Calculated properties

r2SCAN meta-GGA predicts that Y₃NiAlS₇ (P6₃) has an Y phonon band center of 136 cm^-1, a Ni phonon band center of 153 cm^-1, an Al phonon band center of 344 cm^-1 and a S phonon band center of 243 cm^-1. r2SCAN meta-GGA predicts that MgNiGe2 (Cmcm) has a magnesium electric field gradient (Vzz) of -1.62 ×10²¹ V/m², a magnesium electric field gradient (EFG) asymmetry parameter of 0.89, a magnitude of CQ(Mg) of 7.81 MHz, a highest pure quadrupole resonance frequency of magnesium of 2.10 MHz, a nickel electric field gradient (Vzz) of -0.45 ×10²¹ V/m² and a nickel electric field gradient (EFG) asymmetry parameter of 0.25. r2SCAN meta-GGA predicts that TiBiSb (Ima2) has a worst-axis resistivity scaling figure of merit ρ0 × λ of 70.7 ×10⁻¹⁶ Ω m². r2SCAN meta-GGA gives La₂Ir₃PtGa₄ (P-4m2) a lanthanum electric field gradient (Vzz) of 3.51 ×10²¹ V/m², a lanthanum electric field gradient (EFG) asymmetry parameter of 0.30, a magnitude of CQ(La) of 17.5 MHz and a highest pure quadrupole resonance frequency of lanthanum of 3.71 MHz. r2SCAN meta-GGA predicts that ZrPdGa (P-6m2) has a ⟨V_Bader⟩(Zr) of 14.5 Å3, a ⟨V_Bader⟩(Pd) of 20.5 Å3 and a ⟨V_Bader⟩(Ga) of 17.1 Å3. r2SCAN with HSE06 band edges predicts that Mg on In's site in CuInSeS (Cc) has an acceptor ionization energy (0/−) of 0.05 eV and a trap depth Ec − Et (0/−) of 0.95 eV. r2SCAN+U predicts that CsAlVF₆ (Imma) has a 5p-projected electron count per Cs site in the occupied bands of 6.0, a mean energy of the filled cesium 5p states measured from the valence band edge of -9.55 eV, a 3p-projected electron count per Al site in the occupied bands of 0.5, a mean energy of the filled aluminum 3p states measured from the valence band edge of -8.73 eV, a 3d-projected electron count per V site in the occupied bands of 3.4 and a mean energy of the filled vanadium 3d states measured from the valence band edge of -0.97 eV. DFT (PBEsol) gives substitutional nickel on the rhodium site (next to 8 Rh and 4 Ru) in Ru₄Rh₅ (I4/mmm) (site fraction 1/15) a near-Fermi-level density of states (DOS, window half-width ≈ 0.4 eV) of 1.011 states/eV per atom. r2SCAN and r2SCAN+rVV10 predicts that CdSnP₂ chalcopyrite has a highest polar LO phonon frequency of 360 cm^-1. r2SCAN meta-GGA gives MgPd₄Sn₃ (I4/mmm) a second-order elastic constant C11 of 161 GPa, a second-order elastic constant C12 of 90.9 GPa, a second-order elastic constant C13 of 105 GPa, a second-order elastic constant C33 of 145 GPa, a second-order elastic constant C44 of 26.5 GPa and a second-order elastic constant C66 of 18.4 GPa. DFT-LDA gives GaNBr (C2/m) (remark: doubtful) a me* of 1.02 m₀. r2SCAN+U gives Mn₂Cm₃Sb₃O₁₄ (R-3m) a total magnetization of 7 μB per formula unit and a Js of 0.29 T. DFT (PBEsol) predicts that orthorhombic tridymite (SiO₂) (C222₁) (+1.8% shear deformation between [001] and [100]) has a strain energy of 0.344 meV atom⁻¹ and a shearing stress of 0.407 GPa. r2SCAN+SOC predicts that BaSbAs (P21/m) has a near-Fermi-level density of states (DOS, window half-width ≈ 0.4 eV) of 0.298 states/eV per atom. HSE06+SOC gives electrons in Nb₂FePdSn₂ (I-42d) a peak thermoelectric power factor per relaxation time at 600 K for a thermopower magnitude of 100 μV/K or more of 24 ×10¹⁰ W/(m K² s). r2SCAN meta-GGA predicts that LaY₃Al₂ (Pmc2₁) has a density of states at the Fermi level of 0.84 per eV per atom. r2SCAN meta-GGA gives Y₄HfIr₅ (P4/mmm) a CIELAB lightness L* of 76, a CIELAB red-green coordinate a* of 4, a yellowness (b*) of 20 and a CIELAB chroma C* of 20. r2SCAN meta-GGA gives YbMgGa₄ (P-6m2) a Drude plasma frequency of 3.0 eV, a Fermi-surface rms of the electron group velocity of 0.52 ×10⁶ m/s, an electron–phonon coupling-weighted log-average phonon energy ħω_log of 13 meV, a coupling-weighted RMS phonon energy of 17 meV, a λ⟨ω²⟩ of 50 meV² and an energy below which phonons contribute 50% of the EPC constant λ of 14 meV. r2SCAN meta-GGA predicts that SrMnAsF (P4/nmm) has a phonon contribution to the Helmholtz free energy (T = 50 K) of 32 meV atom⁻¹, a phonon contribution to the Helmholtz free energy (T = 100 K) of 29 meV atom⁻¹, a phonon contribution to the Helmholtz free energy (T = 200 K) of 11 meV atom⁻¹, a phonon contribution to the Helmholtz free energy (T = 298 K) of -17 meV atom⁻¹, a phonon contribution to the Helmholtz free energy (T = 600 K) of -147 meV atom⁻¹ and a phonon contribution to the Helmholtz free energy (T = 1000 K) of -378 meV atom⁻¹. r2SCAN+U gives Na₂FeAlO₄ (P4₁) a largest local moment of 3.73 Bohr magnetons, a Js of 0.00 T and a magnetic energy difference ΔE = E_other − EFM (lowest-energy other order) of -158 meV per magnetic atom. HSE06+SOC gives the GaAs₁₋ₓPₓ (x = 0.75)/InₓGa₁₋ₓP (x = 0.25) heterojunction, pseudomorphic on AlP(001) an electron barrier from GaAs₀.₂₅P₀.₇₅ into In₀.₂₅Ga₀.₇₅P of -0.045 eV, a hole barrier from GaAs₀.₂₅P₀.₇₅ into In₀.₂₅Ga₀.₇₅P of 0.078 eV, a computed bandgap of GaAs₀.₂₅P₀.₇₅ of 2.045 eV and a computed bandgap of In₀.₂₅Ga₀.₇₅P of 2.078 eV. r2SCAN+SOC gives holes in C₅H₅Cs (Pnma) (remark: The holes are so heavy that they may hop rather than move in bands, which the calculation assumes) a Seebeck coefficient (1e+18 cm⁻³ doping, 600 K) of 849 uV/K, a Seebeck coefficient (1e+19 cm⁻³ doping, 600 K) of 650 uV/K, a Seebeck coefficient (1e+20 cm⁻³ doping, 600 K) of 452 uV/K and a Seebeck coefficient (1e+21 cm⁻³ doping, 600 K) of 252 uV/K. r2SCAN+U predicts that Bi₂CoPtO₈ (Cmmm) has a maximum local spin magnetic moment μ_spin within a sphere of 2.50 Bohr magnetons. r2SCAN shifted to the HSE06 gap gives BaV₂TeO₈ (P2₁/c) a long-wavelength index of refraction of 2.06, an ion-clamped dielectric constant of 4.25, a refractive index n (λ = 589 nm) of 2.13, a long-wavelength birefringence of 0.116, a birefringence at 589 nm of 0.137 and an Abbe value of 22. r2SCAN meta-GGA predicts that Au₄In₂Ge (P-1) has a ⟨V_Bader⟩(Au) of 23.0 Å3, a ⟨V_Bader⟩(In) of 19.3 Å3 and a ⟨V_Bader⟩(Ge) of 17.0 Å3. r2SCAN+rVV10 shifted to the HSE06 gap gives C₁₆H₃₂CuN₁₄O₆ (P-1) a RI at 589 nm (vibration direction 27° from a) of 1.51, a refractive index (589 nm, 35° from c) of 1.72 and a refractive index n at 52° from [010] (λ = 589 nm) of 1.76. r2SCAN meta-GGA predicts that a dilute Si solute in Y3Rh (Pnma) (remark: it replaces Rh; with a chemical potential of -2.08 eV for the replaced atom) has a dissolution energy from the elemental solute of -1.73 eV. DFT (PBEsol) predicts that a (100)-oriented surface of MnBiS₂Br (C2/m) (6.2 Å thick film) (remark: not the ground state) has a vacuum work function of 3.84 eV. r2SCAN meta-GGA predicts that VS (P6₃/mmc) has a me* of 1.60 m₀. r2SCAN+U predicts that AlCrSnO6 (P42nm) (at 300 K) has a κL along a in a single 100 nm grain of 6.7 W/mK, a b-axis κph within one 100 nm crystallite of 6.7 W/mK and a lattice thermal conductivity along the c axis within a single 100 nm grain of 5.9 W/mK. r2SCAN+rVV10 with HSE06 band edges gives Zr on La's site in LaBi3Te6 (P21/m) a number of singly occupied orbitals in the +1 charge state of 0.00 and a number of singly occupied orbitals in the 0 charge state of 1. r2SCAN meta-GGA predicts that La2LuAlO6 (R-3) has a lowest zone-centre optic mode frequency (negative when imaginary) of 58.42 cm^-1.